At the r2SCAN level, the iron tin silicide Fe2SnSi (space group #187) (remark: another spin order may be lower) shows a net magnetic moment of 3.77 μB per formula unit.
According to r2SCAN, the platinum lead telluride Pt3Pb2Te2 (space group #166) has a net magnetic moment of 0.00 μB per formula unit.
According to r2SCAN, Ca2La3GeAs2N (space group Cmcm) has a net magnetic moment of 0.00 μB per formula unit.
At the HSE06 level, the radium titanium tantalum oxide Ra2TiTaO6 (space group #225) shows a net magnetic moment of 0.00 μB per formula unit.
According to r2SCAN, the cadmium aluminum tantalum oxide Cd2AlTaO6 (space group #146) has a net magnetic moment of 0.00 μB per formula unit.
According to r2SCAN, the lithium aluminum tantalum oxide Li3Al2Ta3O12 (space group #146) has a net magnetic moment of 0.00 μB per formula unit.
At the r2SCAN level, the lithium palladium hydride Li3Pd2H3 (space group #139) shows a net magnetic moment of 0.00 μB per formula unit.
At the PBEsol level, the cobalt nickel phosphide CoNiP4 (space group #18) shows a net magnetic moment of 0.00 μB per formula unit.
According to r2SCAN+rVV10, SeOF2 (space group #29) has a net magnetic moment of 0.00 μB per formula unit.
According to rev-vdW-DF2, MnAl2O4 spinel (space group Fd-3m) (remark: in its own antiferromagnetic order) has a net magnetic moment of 0.00 μB per formula unit.
At the r2SCAN level, the niobium gallium carbide Nb3GaC (space group #63) shows a net magnetic moment of 0.00 μB per formula unit.
At the r2SCAN level, the tantalum molybdenum nitride TaMoN (space group #129) shows a net magnetic moment of 0.00 μB per formula unit.
According to r2SCAN, the manganese hafnium selenide MnHf3Se6 (space group #148) has a net magnetic moment of 0.00 μB per formula unit.
According to r2SCAN+rVV10, Bi4SeS2 (space group #166) has a net magnetic moment of 0.00 μB per formula unit.
According to r2SCAN, the strontium ruthenium oxide Sr3RuO5 (space group #15) has a net magnetic moment of 0.00 μB per formula unit.
According to r2SCAN, Th5CSb3 (space group #193) has a net magnetic moment of 0.00 μB per formula unit.